Simulation summary

MoZn [I4/mmm] (+1% isotropic strain within the (100) plane) was studied in DFT-PBEsol, where its density of states within about 0.2 eV of the Fermi level equals 0.384 states/eV per atom, its energy relative to the unstrained cell equals 2.874 meV/atom and its mean in-plane stress, positive in tension equals 3.131 GPa.
Within r2SCAN+U, FeSe2O5 [Pbcn] is found to have a volume of 14 Å³ per atom.
Zn2Te3O8 [C2/c] was studied in DFT-r2SCAN, where its electron effective mass equals 1.60 electron masses.
CsMgMn2Cl8 [P-3] was studied in r2SCAN+U+rVV10, where its magnetic moment equals 0.8 μB per atom.
Na2CdOsO6 [P21/c] was studied in DFT-r2SCAN, where its energy above hull equals 13 meV/atom, its cohesive energy equals 4.20 eV/atom, its density equals 6.07 g/cm³ and its formation energy with spin-orbit coupling equals -1.364 eV/atom.
A magnesium-on-lithium substitution (Mg(Li)) in Rb5LiO2Te [P4/mmm] (under the most favorable growth conditions for the defect) was studied in r2SCAN+rVV10 with HSE06 band edges, where its formation energy with Fermi level in mid gap equals 1.18 eV.
Nb3Ru5Co4 [Pmmm] was studied in DFT-PBEsol, where its elastic Debye temperature equals 500.2 K.
Within DFT-r2SCAN, strontium hexafluorosilicate [R-3] is found to have an energy above hull of 31 meV/atom, a cohesive energy of 5.25 eV/atom and a density of 3.48 g/cm³.
Within DFT-r2SCAN, Ba4Mg3Zn [P4/mmm] is found to have a shear modulus of 12.0 GPa, a Young's modulus of 29.4 GPa, a Poisson ratio of 0.23, a density of 3.59 g/cm³, a hydrostatic bulk modulus of 17.8 GPa and a universal anisotropy index of 1.2.
Within DFT-r2SCAN, YMgAgAu [F-43m] is found to have a mean Bader charge (Y) of 1.72 e, a mean Bader charge (Mg) of 1.52 e, a mean Bader charge (Ag) of -1.25 e and a mean Bader charge (Au) of -1.99 e.
Sc3Ru3GeP2 [P-62m] was studied in DFT-r2SCAN, where its states at the Fermi level per eV per atom of its element (Sc 3d) equals 0.16, its states at the Fermi level per eV per atom of its element (Ru 4d) equals 0.51, its states at the Fermi level per eV per atom of its element (Ge 4s) equals 0.031, its states at the Fermi level per eV per atom of its element (Ge 4p) equals 0.13 and its states at the Fermi level per eV per atom of its element (P 3p) equals 0.063.
Bi3CmO6 [R3] was studied in DFT-r2SCAN, where its sizes of spin moments (with spin-orbit coupling, Cm) equals 6.20 μB and its net spin moment (with spin-orbit coupling) equals 6.83 μB per formula unit.
Within r2SCAN+SOC, MnNi2AgN [P4/mmm] is found to have a magnetic anisotropy constant of -1.51 MJ/m³ and a magnetic anisotropy energy of -0.54 meV per magnetic atom.
CrB-type NbB [Cmcm] (+0.8% biaxial strain in the (001) plane) was studied in OFR2, where its density of states within about 0.2 eV of the Fermi level equals 0.239 states/eV per atom, its mean Fermi velocity equals 5.916 10⁵ m/s, its energy relative to the unstrained cell equals 2.464 meV/atom and its mean in-plane stress, positive in tension equals 4.522 GPa.
Within HSE12+SOC, BaSrAuZn [R3m] is found to have a calculated band gap of 0.0 eV.
Within DFT-r2SCAN, half-Heusler TiRhSb is found to have a largest shear thickness coupling k2 of 5.2 %, a largest clamped film e31f of 1.06 C/m² and a largest harvesting figure of 4.8 GPa.